crystal  symmetry  method  remark  top zone-centre optical mode [cm^-1]
Au₃RhHf₂  P4mm  r²SCAN  without LO-TO splitting  168
MnAuPt₆  Fm3̄m  r²SCAN  not the ground state; without LO-TO splitting  193